Calculated properties

formula; space group; method; result
C8H11NO3S2; P-1, #2; r2SCAN+rVV10; "N 2p orbital occupancy per atom 2.8; N 2p-band center vs. VBM (occupied states) -7.18 eV; S 3p orbital occupancy per atom 4.0; S 3p-band center vs. VBM (occupied states) -2.88 eV"
Co9Si4B2; I-42m; r2SCAN; "Co 3d orbital occupancy per atom 7.9; EF-referenced center of mass of the occupied Co 3d partial DOS -2.31 eV; Si 3p orbital occupancy per atom 2.9; EF-referenced center of mass of the occupied Si 3p partial DOS -4.63 eV; B 2p orbital occupancy per atom 2.7; EF-referenced center of mass of the occupied B 2p partial DOS -5.32 eV"
Pd6Cu5Ga; Cmmm, #65; r2SCAN; "Ga 4p orbital occupancy per atom 2.2; EF-referenced center of mass of the occupied Ga 4p partial DOS -4.14 eV"
Sc12Fe6Bi; Im-3, #204; r2SCAN; "Sc 3d orbital occupancy per atom 1.9; EF-referenced center of mass of the occupied Sc 3d partial DOS -1.46 eV; Fe 3d orbital occupancy per atom 6.9; EF-referenced center of mass of the occupied Fe 3d partial DOS -2.26 eV; Bi 6s orbital occupancy per atom 1.7; EF-referenced center of mass of the occupied Bi 6s partial DOS -11.73 eV"
La2In3Si2; C2/m, #12; r2SCAN; "La 5d orbital occupancy per atom 2.3; EF-referenced center of mass of the occupied La 5d partial DOS -2.20 eV; La 4f orbital occupancy per atom 0.1; EF-referenced center of mass of the occupied La 4f partial DOS -1.59 eV; In 5s orbital occupancy per atom 1.2; EF-referenced center of mass of the occupied In 5s partial DOS -5.19 eV"
BiSnSe; Cm, #8; r2SCAN+rVV10; "Sn 5p orbital occupancy per atom 1.9; Se 4p orbital occupancy per atom 4.5; EF-referenced center of mass of the occupied Se 4p partial DOS -3.47 eV"
Ag3SnBr2F6; C2/m; r2SCAN; "Br 4p orbital occupancy per atom 5.4; EF-referenced center of mass of the occupied Br 4p partial DOS -2.40 eV; F 2p orbital occupancy per atom 5.6; EF-referenced center of mass of the occupied F 2p partial DOS -3.90 eV"
C18H10Ca2CuO14; P-1, #2; r2SCAN+rVV10; "Cu 3d orbital occupancy per atom 9.3; Cu 3d-band center vs. VBM (occupied states) -1.95 eV; H 1s orbital occupancy per atom 0.6; H 1s-band center vs. VBM (occupied states) -6.08 eV; C 2p orbital occupancy per atom 2.5; C 2p-band center vs. VBM (occupied states) -5.06 eV"